Computed values

[DFT (r2SCAN)] orthorhombic W2RuB2 (Pnnm, orthorhombic): interband contribution to ε2 at 0.5 eV = 107, interband contribution to ε2 at 0.75 eV = 65, interband contribution to ε2 at 1 eV = 44, interband contribution to ε2 at 1.25 eV = 43, interband contribution to ε2 at 1.5 eV = 33, interband contribution to ε2 at 2 eV = 31
[DFT (r2SCAN)] YScNiCu (F-43m): interband contribution to ε2 at 3 eV = 6.4, interband contribution to ε2 at 5 eV = 6.3